Simulation summary

According to DFT-HSE06, Ba10V6O25 [P-6] has a volume of the conventional unit cell (41 atoms) of 752.8 Å³.
According to DFT-r2SCAN, HfV3Ga2C2 [P3m1] has a cell volume (Z = 1) of 102.8 Å³.
At the DFT-r2SCAN level, BaAgSi2 [Cmcm] shows a volume of the conventional unit cell of 373.1 Å³ and a number of atoms in the cell of 16.
According to DFT-r2SCAN, Sn3Se4 [C2/m] has a unit cell volume of 392.4 Å³ and a number of formula units Z of 2.
At the DFT-r2SCAN level, Nb15Fe16Sb16 [I-43m] shows a unit cell volume (Z = 2) of 1670 Å³.
According to r²SCAN+rVV10, LiLaO2 [P3m1] has a cell volume (Z = 1) of 61.84 Å³.
According to DFT-r2SCAN, Ba2SnBiO6 [Fm-3m] has a volume of the conventional unit cell of 619.2 Å³ and a number of formula units Z of 4.
According to DFT-PBEsol, Li [Im-3m] has a conventional cell volume of 40.29 Å³, a number of atoms in the cell of 2 and a volume per atom of 20.14 Å³.